r2SCAN meta-GGA run on barium magnesium arsenide BaMg5As4 (space group P-3m1) finished: vibrational entropy (50 K) = 33 J/(mol K), vibrational entropy (100 K) = 110 J/(mol K), vibrational entropy (200 K) = 240 J/(mol K), vibrational entropy (298 K) = 330 J/(mol K), vibrational entropy (600 K) = 498 J/(mol K), vibrational entropy (1000 K) = 624 J/(mol K)